First-principles data

r²SCAN predicts that Y3Ag2Al4 in C2/m, no. 12 has a B0 of 79 GPa. r²SCAN gives Fe3SnGe in R-3m, no. 166 (remark: doubtful) a B0 of 102 GPa. r²SCAN predicts that Sc3IrC4 in C2/m, no. 12 has a B0 of 202 GPa. GGA-PBEsol predicts that NaIn3As2S2 in P-4m2, no. 115 has a B0 of 44 GPa. PET-OMat-S (machine-learned potential) gives Pt2Ga2Sn in P-3m1 a B0 of 117 GPa. GGA-PBEsol gives LiAgTa2O6 in R3, no. 146 a B0 of 135 GPa. r²SCAN+rVV10 predicts that Ba4Rh2AgZn in P-6m2 has a B0 of 21 GPa. MACE-MPA-0 (machine-learned potential) gives InGa2Sb3 in C2221, no. 20 a B0 of 46 GPa.